DFT results

When calcium copper germanide (Ca3Cu2Ge4) (#12) is calculated with r²SCAN, the real relative permittivity (n² − k²) at 633 nm is 6.3 and the imaginary relative permittivity (2nk) at 633 nm is 12.
We ran r²SCAN+rVV10 on bismuth telluride (Bi2Te) (#164) and found that its real relative permittivity (n² − k²) at 633 nm is 5.5 and its imaginary relative permittivity (2nk) at 633 nm is 50.
When Sc6Zn2Ga intermetallic (#71) is calculated with r²SCAN, the real relative permittivity (n² − k²) at 633 nm is -5.0 and the imaginary relative permittivity (2nk) at 633 nm is 16.
When HfPt4Zn2In (P4/mmm) is calculated with r²SCAN, the real relative permittivity (n² − k²) at 633 nm is 3.2 and the imaginary relative permittivity (2nk) at 633 nm is 17.
We ran r²SCAN on calcium copper fluoride (CaCuF6) (#166) and found that its real relative permittivity (n² − k²) at 633 nm is 3.9 and its imaginary relative permittivity (2nk) at 633 nm is 2.4.
We ran r²SCAN on IrAg2Ga8 intermetallic (#12) and found that its real relative permittivity (n² − k²) at 633 nm is -2.3 and its imaginary relative permittivity (2nk) at 633 nm is 37.
When titanium nickel antimonide (Ti4Ni15Sb) (#123) is calculated with r²SCAN, the real relative permittivity (n² − k²) at 633 nm is -3.3 and the imaginary relative permittivity (2nk) at 633 nm is 43.
When ZnIn2Ga2 intermetallic (#127) is calculated with r²SCAN, the real relative permittivity (n² − k²) at 633 nm is -43 and the imaginary relative permittivity (2nk) at 633 nm is 22.